| compound | space group | theory | result |
|---|---|---|---|
| Al1 Hf1 Ni1 Rh1 | #216 | r2SCAN | elastic stiffness C11 233 GPa; elastic stiffness C12 163 GPa; elastic stiffness C44 87.5 GPa |
| Cl6 Cr1 Li1 Na2 | #146 | r2SCAN+U | EFG V_zz (Li) 0.012 ×10²¹ V/m²; Li-site field-gradient asymmetry parameter 0.00; Li quadrupolar coupling magnitude 0.012 MHz; highest nuclear quadrupole resonance frequency of lithium 0.006 MHz; EFG V_zz (Cr) -0.069 ×10²¹ V/m²; Cr-site field-gradient asymmetry parameter 0.00 |